DFT results

With r2SCAN, we obtain for La3Cu3Sb4 (I-43d, #220) (evaluated at temperature T = 300 K) an isotopically pure lattice thermal conductivity of 2.7 W/(m K), a lattice thermal conductivity in 100 nm grains of 1.9 W/(m K), a lattice thermal diffusivity of 1.5 mm²/s, an isochoric heat capacity of 1.67 MJ/(m³ K) and a heat capacity weighted anharmonic linewidth percent of frequency of 1.1.